First-principles data

pyrite-type magnesium ditelluride
functional: LDA
volume of the conventional unit cell (Z = 4): 333.3 Å³
volume per atom: 27.78 Å³

Hf5Sb3N (P63/mcm)
functional: r²SCAN
volume of the conventional unit cell (Z = 2): 341.6 Å³

MgZnSe₂ (Pna2₁, #33)
functional: r²SCAN
volume of the unit cell (16 atoms): 392.3 Å³

Hf₃Nb₂Se₉Te (P3m1, #156)
functional: rVV10
unit cell volume (15 atoms): 375.9 Å³

calcium titanium oxide (P4mm, #99)
functional: PBEsol
unit cell volume (5 atoms): 58.09 Å³

YSc₆AlN₈ (Fm3̄m, #225)
functional: PET-MAD-S 1.6 (machine-learned potential)
volume of the conventional unit cell: 723.8 Å³
number of formula units Z: 4

Sr₃TiGe₂O₉ (P3̄m1, #164)
functional: HSE06
conventional cell volume (Z = 1): 168.3 Å³
volume per atom: 11.22 Å³

Ta₂BeNb₃ (R3̄m, #166)
functional: r²SCAN
cell volume (hexagonal axes, 18 atoms): 304.2 Å³

InAuZrCl₆ (P3m1, #156)
functional: PBEsol
unit cell volume: 296.7 Å³
number of formula units Z: 1
volume per atom: 32.96 Å³

Si₃CO₈ (C2, #5)
functional: SevenNet-0 (machine-learned potential)
unit cell volume (24 atoms): 349.1 Å³

NiPtZn₂ (P4/mmm, #123)
functional: r²SCAN
unit cell volume: 51.52 Å³
number of formula units Z: 1

BaN2 (I4/mmm)
functional: PBEsol
unit-cell volume (6 atoms): 106.5 Å³

MgHg4S5 (I-4)
functional: PBEsol
unit cell volume: 497.2 Å³
number of atoms in the cell: 20

In₂AlPSb₂ (Imm2, #44)
functional: r²SCAN
volume of the conventional unit cell: 356.7 Å³
number of formula units Z: 2

Mg₂ZnIn (P4/mmm, #123)
functional: PBEsol
unit-cell volume: 79.52 Å³
number of formula units Z: 1
volume per atom: 19.88 Å³

zeta′-Au₅Sn
functional: PW91
cell volume V (hexagonal axes): 342.2 Å³
number of formula units Z: 3
volume per atom: 19.01 Å³

LaRuIrAsP (C222, #21)
functional: HSE06
cell volume (20 atoms): 368.3 Å³

W₃TaMo₂Al₂ (Pmm2, #25)
functional: MS1
unit-cell volume (8 atoms): 123.6 Å³

cubic lanthanum dihydride
functional: r²SCAN
unit cell volume (Z = 4): 181.9 Å³
volume per atom: 15.16 Å³

LiIr₂Si (Fm3̄m, #225)
functional: r2SCAN+rVV10
conventional cell volume (16 atoms): 190.6 Å³

Ti3NbN4 (I4/mmm)
functional: HISS
unit cell volume: 152.8 Å³
number of atoms in the cell: 16

VNi6In (P4/mmm)
functional: r²SCAN
unit cell volume: 93.51 Å³
number of atoms in the cell: 8

CdAlSbTe (R3m, #160)
functional: PET-OMAD-S (machine-learned potential)
unit-cell volume (hexagonal axes): 376.7 Å³
number of atoms in the cell: 12

TcAlSi (P4/nmm, #129)
functional: r²SCAN
unit cell volume (6 atoms): 80.34 Å³
volume per atom: 13.39 Å³